First-principles data

* Fe₂NiGaN (space group No. 123): DFT (r2SCAN) number of 4p electrons per gallium atom in filled states 2.5, Ga 4p-band center vs. E_F (occupied states) -4.06 eV, number of 2p electrons per nitrogen atom in filled states 4.3, N 2p-band center vs. E_F (occupied states) -7.21 eV
* Pd₄Au₅Zn₂ (space group No. 10): DFT (r2SCAN) number of 4d electrons per palladium atom in filled states 9.5, Pd 4d-band center vs. E_F (occupied states) -2.57 eV, number of 5d electrons per gold atom in filled states 9.8, Au 5d-band center vs. E_F (occupied states) -4.12 eV, number of 3d electrons per zinc atom in filled states 10, Zn 3d-band center vs. E_F (occupied states) -7.45 eV
* BaAu₁₁Zn (space group No. 12): DFT (r2SCAN) number of 5p electrons per barium atom in filled states 6.0, Ba 5p-band center vs. E_F (occupied states) -13.50 eV, number of 5d electrons per gold atom in filled states 9.8, Au 5d-band center vs. E_F (occupied states) -4.35 eV, number of 3d electrons per zinc atom in filled states 10, Zn 3d-band center vs. E_F (occupied states) -7.67 eV
* Cs₂CdZn₃F₁₂ (space group No. 166): DFT (r2SCAN) number of 5p electrons per cesium atom in filled states 6.0, Cs 5p-band center vs. E_F (occupied states) -5.10 eV, number of 4d electrons per cadmium atom in filled states 9.9, Cd 4d-band center vs. E_F (occupied states) -5.24 eV, number of 3d electrons per zinc atom in filled states 9.7, Zn 3d-band center vs. E_F (occupied states) -4.13 eV
* K2NiF4-type Rb2MgF4 (space group I4/mmm): DFT (r2SCAN) number of 4p electrons per rubidium atom in filled states 6.0, centre of gravity of the occupied Rb 4p states with respect to the top of the valence band -6.91 eV, number of 2p electrons per fluorine atom in filled states 5.8, centre of gravity of the occupied F 2p states with respect to the top of the valence band -0.87 eV
* Y₃PtGa₃Si₂ (space group No. 189): DFT (r2SCAN) number of 4p electrons per gallium atom in filled states 2.2, Ga 4p-band center vs. E_F (occupied states) -3.96 eV, number of 3p electrons per silicon atom in filled states 2.9, Si 3p-band center vs. E_F (occupied states) -3.23 eV
* Ga₄NbO₈ (space group No. 12): DFT (r2SCAN) number of 2p electrons per oxygen atom in filled states 4.9, centre of gravity of the occupied O 2p states with respect to the top of the valence band -5.93 eV
* TmFe4Ge2 (space group P42/mnm): DFT (r2SCAN) number of 4p electrons per germanium atom in filled states 3.3, Ge 4p-band center vs. E_F (occupied states) -3.62 eV